## monoclinic Ca2HfZrO6 (P21/c), N atom occupying an O lattice site (N_O), 4e position (0.14, 0.2, 0.44), grown under conditions most conducive to this defect
r2SCAN with HSE06 band edges results
remark: further charges may be stable
defect formation energy ΔH_D,q (q = +3, E_F = E_V): -2.88 eV
defect formation energy ΔH_D,q (q = 0, E_F = E_V): 2.21 eV
defect formation energy ΔH_D,q (q = -1, E_F = E_V): 4.47 eV